First-principles data

r²SCAN+D3 predicts that a-Ge–Si–Te (11 at.% Ge, 10 at.% Si and 79 at.% Te) (remark: a learned potential made the glass) has an energy of formation per atom of 0.061 eV per atom.

DFT (r2SCAN) predicts that a-Si-La-Mg-O-N (cation ratio Si:La:Mg = 47:44:9, N/(N+O) = 0.18) (remark: a learned potential made the glass) has an energy of formation per atom of -2.943 eV per atom.

DFT (r2SCAN) gives a-SiScTaO<sub>x</sub> (Si:Sc:Ta = 65:25:10) (remark: a learned potential made the glass) an energy of formation per atom of -3.067 eV per atom.

DFT (r2SCAN) predicts that a-Si-Al-Ta-O-N (cation ratio Si:Al:Ta = 56:25:19, N/(N+O) = 0.29) (remark: a learned potential made the glass) has an energy of formation per atom of -2.329 eV per atom.

DFT (r2SCAN) predicts that a-SiAlO<sub>x</sub> (Si:Al = 71:29) (remark: a learned potential made the glass) has an energy of formation per atom of -2.949 eV per atom.

r²SCAN+D3 gives a-Ge–Sb–Te–Se (36 at.% Ge, 12 at.% Sb, 25 at.% Te and 27 at.% Se) (remark: a learned potential made the glass) an energy of formation per atom of -0.047 eV per atom.

DFT (r2SCAN) predicts that a-AlSiO<sub>x</sub> (Al:Si = 59:41) (remark: a learned potential made the glass) has an energy of formation per atom of -3.016 eV per atom.